Calculations on tetragonal Cu5Ta (space group P4/mmm) with r2SCAN meta-GGA yield a shear modulus of 48.1 GPa, a Young's modulus of 132 GPa, a Poisson ratio of 0.37, a density of 10.9 g/cm³, a hydrostatic bulk modulus of 169 GPa and a universal anisotropy index of 5.1.
Calculations on CaInGa3 (space group Pmn21) with r2SCAN meta-GGA yield a shear modulus of 32.8 GPa, a Young's modulus of 81.8 GPa, a Poisson ratio of 0.25, a density of 5.46 g/cm³, a hydrostatic bulk modulus of 53.9 GPa and a universal anisotropy index of 0.69.
With r2SCAN meta-GGA, we obtain for monoclinic In2Zn4Ca3 (space group C2/m) a shear modulus of 30.4 GPa, a Young's modulus of 74.8 GPa, a Poisson ratio of 0.23, a density of 4.91 g/cm³, a hydrostatic bulk modulus of 42.7 GPa and a universal anisotropy index of 0.92.
With r2SCAN meta-GGA, we obtain for trigonal ordered Na0.5Li1.5CuSn (space group P3m1) a shear modulus of 17 GPa and a Young's modulus of 44 GPa.
With r2SCAN meta-GGA, we obtain for tetragonal IrMg3Y4 (space group P4/mmm) a shear modulus of 25.3 GPa, a Young's modulus of 65.6 GPa, a Poisson ratio of 0.30, a density of 5.05 g/cm³, a hydrostatic bulk modulus of 51.4 GPa and a universal anisotropy index of 2.3.
With r2SCAN+rVV10, we obtain for rhombohedral ZnPdSr2 (space group R3m) a shear modulus of 10.4 GPa, a Young's modulus of 27.7 GPa, a Poisson ratio of 0.33, a density of 4.40 g/cm³, a hydrostatic bulk modulus of 24.9 GPa and a universal anisotropy index of 1.4.
With r2SCAN meta-GGA, we obtain for orthorhombic PtNa2S2 (space group Cmc21) a shear modulus of 18.8 GPa, a Young's modulus of 49.7 GPa, a Poisson ratio of 0.32, a density of 5.06 g/cm³, a hydrostatic bulk modulus of 42.1 GPa and a universal anisotropy index of 2.0.
With r2SCAN meta-GGA, we obtain for MgCr2V2S8 (space group Imm2) a shear modulus of 26.9 GPa, a Young's modulus of 71.1 GPa, a Poisson ratio of 0.32, a density of 3.31 g/cm³, a hydrostatic bulk modulus of 66.5 GPa and a universal anisotropy index of 0.55.
With r2SCAN meta-GGA, we obtain for monoclinic GaSr2Ge3 (space group Cm) a shear modulus of 36.5 GPa, a Young's modulus of 88.3 GPa, a Poisson ratio of 0.21, a density of 5.07 g/cm³, a hydrostatic bulk modulus of 49.6 GPa and a universal anisotropy index of 0.89.
With r2SCAN meta-GGA, we obtain for orthorhombic Ga3SrBa (space group Cmcm) a shear modulus of 18.0 GPa, a Young's modulus of 44.9 GPa, a Poisson ratio of 0.25, a density of 4.84 g/cm³, a hydrostatic bulk modulus of 28.3 GPa and a universal anisotropy index of 1.1.
With r2SCAN meta-GGA, we obtain for cotunnite-type thorium oxide a shear modulus of 70.8 GPa, a Young's modulus of 186 GPa, a Poisson ratio of 0.32, a density of 10.6 g/cm³, a hydrostatic bulk modulus of 169 GPa and a universal anisotropy index of 0.47. As measured, ThO2 (Fm-3m) has a shear modulus of 97.2 GPa (single crystal, 298 K), a Young's modulus of 235 GPa (ceramic), a Poisson's ratio of 0.28 (303 K, density 9700 kg/m3) and a density of 9.86 g/cm³ (298 K). As measured, ThO2 (fluorite, Fm-3m) has a bulk modulus of 193 GPa (single crystal, from stiffness constants).